DFT results

We ran r²SCAN on WRh₅Ga₄ in P4/mmm and found that its W 5d partial density of states at the Fermi level per eV per W atom is 0.69, its Rh 4d partial density of states at the Fermi level per eV per Rh atom is 0.44, its Ga 4s partial density of states at the Fermi level per eV per Ga atom is 0.037 and its Ga 4p partial density of states at the Fermi level per eV per Ga atom is 0.13.
We ran HSE on a configurationally random alloy of ZnTi₀.₂₅Ge₀.₇₅O₃ in R-3 and found that its theoretical band-gap energy is 4.74 eV.
When V₂O₃F₃ in P1 is calculated with r²SCAN+U shifted to the HSE06 gap, the refractive index at 589 nm in a direction 44° from the b axis is 1.78, the n (E ∥ a, λ = 589 nm) is 2.45 and the n(589 nm) at 29° from c is 2.67.
We ran r²SCAN on amorphous Ge₄₆S₅₄ (at.%) (remark: a learned potential made the glass) and found that its static relative permittivity ε_r is 15.116.